Q: What does HSE06 give for H in an interstitial position (H_i) in Ba2AgSb in Fm-3m (remark: further charges may be stable)?
A: The (1+/1-) defect level above the top of the valence band is 0.41 eV and the (1+/1-) defect level below the bottom of the conduction band is 0.07 eV.

Q: What does optPBE-vdW give for Rb3LaCl6 in R-3 (remark: without LO-TO splitting)?
A: The highest phonon wavenumber at q = 0 (without LO–TO splitting) is 249 1/cm.

Q: What does HSE06 give for Mg2CdSe3 in Cc?
A: The calculated band gap is 2.9 eV.

Task: estimate the r2SCAN+rVV10 result for GdSb(100) on a Cu(111) substrate.
Answer: work of separation 1.93 J m⁻², shortest interatomic distance across the interface 2.62 Å and Φ(GdSb) − Φ(Cu) -0.829 eV